Simulation summary

r2SCAN run on La3Zr7Ir4 (space group C2/m), 193Ir Mössbauer spectrum finished: mean IS (vs. metallic Ir) = 2.41 mm/s
r2SCAN run on Zr2CoIrSb2 (space group Pm), 193Ir Mössbauer spectrum finished: mean IS (vs. metallic Ir) = 0.42 mm/s
r2SCAN run on Hf2TiIr3 (space group Immm), 193Ir Mössbauer spectrum finished: mean IS (vs. metallic Ir) = 1.48 mm/s
r2SCAN run on La2Rh2Ir3B4 (space group Fmmm), 193Ir Mössbauer spectrum finished: mean IS (vs. metallic Ir) = -0.01 mm/s
r2SCAN run on La2FeIr4Ge3 (space group P-4m2), 193Ir Mössbauer spectrum finished: mean IS (vs. metallic Ir) = 0.25 mm/s
r2SCAN run on Y2MnIr3P4 (space group P-4m2), 193Ir Mössbauer spectrum finished: mean IS (vs. metallic Ir) = 0.30 mm/s